DFT results

| compound | symmetry | system | method | remark | result |
|---|---|---|---|---|---|
| AgGe3Te4 | Pm, monoclinic | - | r2SCAN meta-GGA | - | mass density 6.55 g cm⁻³; energy above the convex hull of competing phases 50 meV/atom; atomisation energy per atom 2.97 eV/atom; DOS(E_F) 0.36 per eV per atom |
| Sc5Nb2O12 | C2/m | on the lattice of La5Nb2O12 | r2SCAN meta-GGA | - | lowest zone-centre optic mode frequency (negative when imaginary) -100.4 cm-1 |
| HfZr2Ga | P4/mmm, tetragonal | - | r2SCAN meta-GGA | - | g(E_F) 0.70 per eV per atom |
| In3AlP4 | P-43m, cubic | In-on-Al antisite defect (In_{Al}), growth conditions most conducive to defect formation | r2SCAN with HSE06 band edges | - | formation energy (charge 0, Fermi level at VBM) -0.07 eV |
| Na4Y3ScS8 | R-3m, rhombohedral | - | r2SCAN meta-GGA | - | formation energy from the elements -2.1 eV/atom |
| TiN(001) on Y2Si2O7(110) (thortveitite structure) | - | - | r2SCAN+rVV10 | - | interface spacing 2.11 angstrom |
| Y4CTe2 | C2/m, monoclinic | - | PET-OMAD-S (machine-learned potential) | - | lowest zone-centre optic mode frequency (negative when imaginary) 75.49 cm-1 |
| Cs2Li2ZrSe4 | C222, orthorhombic | - | r2SCAN meta-GGA | - | formation energy from the elements -1.6 eV/atom |
| Sr2Ir3 | Cmce, orthorhombic | - | r2SCAN meta-GGA | - | reflectance (λ = 450 nm) 52 %; reflectance (λ = 550 nm) 52 %; reflectance (λ = 633 nm) 53 %; reflectance (λ = 650 nm) 53 % |
| monoclinic HfO2 | P21/c | (111) surface | r2SCAN meta-GGA | - | E_surf 1.5 J/m2 |
| TaGa2Al3 | P-4m2, tetragonal | lattice parameters set to HfGa2Al3 values | SevenNet-0 (machine-learned potential) | - | lowest zone-centre optic mode frequency (negative when imaginary) 63.02 cm-1 |
| BaTbNpO6 | P-31c, trigonal | - | r2SCAN shifted to the HSE06 gap | 4f levels left out | energy at which direct absorption first reaches 1 per micrometre 3.27 eV; calculated optical absorption onset relative to E_g 0.07 eV; energy at which direct absorption first reaches 10 per micrometre 4.23 eV; α_dir(589 nm) 0.00 per μm; theoretical maximum power conversion efficiency of a 0.5 μm thick solar cell from direct absorption 1.9 % |
| YAgCuIn | F-43m, cubic | - | r2SCAN meta-GGA | - | formation energy from the elements -0.4 eV/atom |
| Cu3Au-type PtCu3 | - | Pt-site Bi (Bi_{Pt}), 1 of 8 replaced | HSE12s | - | density of electronic states g(E) within roughly 0.4 eV on either side of the Fermi level 0.199 states/eV per atom |
| β-LaSc3(BO3)4 | R32 | (11-23) surface, ending in O over half a plane of O, La, half a plane of B, half a plane of O, half a plane of O, BO, half a plane of Sc and O, from the bulk band edges | r2SCAN meta-GGA | - | surface ionization potential 6.7 eV |
| Sr2ZnSbO6 | R-3 | - | HSE06 hybrid DFT | - | max. abs. magnetic moment per O atom (within atomic spheres) 0.16 μB |